[r2SCAN+rVV10] NiGe(011) deposited on monoclinic HfO2(10-1): shortest distance across = 1.83 Å, interface dipole = 0.91 eV
[r2SCAN+rVV10] Ba2In2O5(100) deposited on InGaSb2(112) [zincblende (110)]: shortest distance across = 1.82 Å
[r2SCAN+rVV10] Cr2AlC(0001) deposited on FePt(100): shortest distance across = 2.38 Å
[r2SCAN+rVV10] NiSb(10-10) deposited on rhombohedral Al2O3(01-12), fit 2: shortest distance across = 2.64 Å, interface dipole = 0.104 eV
[r2SCAN+rVV10] VIr3(111) deposited on PtS2(0001): shortest distance across = 2.27 Å, interface dipole = 0.02 eV
[r2SCAN+rVV10] Hf(0001) deposited on cubic HfO2(111): shortest distance across = 2.10 Å, interface dipole = 1.38 eV
[r2SCAN+rVV10] TmTl(110) deposited on Ba4As2O(001), fit 2: shortest distance across = 2.75 Å, interface dipole = 1.80 eV
[r2SCAN+rVV10] NbAs(001) deposited on Ni2B(110): shortest distance across = 2.30 Å
[r2SCAN+rVV10] Zr3Te(110) deposited on cubic GaN(110): shortest distance across = 1.97 Å, interface dipole = -0.66 eV
[r2SCAN+rVV10] Fm-3m Pt(111) on R-3c PrAlO3(0001): shortest distance across = 2.09 Å, interface dipole = 1.34 eV
[r2SCAN+rVV10] Pbcn FeAl3Si2(001) on Imma Zn2SnO4(001) [spinel (100)]: shortest distance across = 1.76 Å, interface dipole = 0.685 eV
[r2SCAN+rVV10] NdSb(100) deposited on cubic PbTiO3(100): shortest distance across = 2.43 Å, interface dipole = 0.00489 eV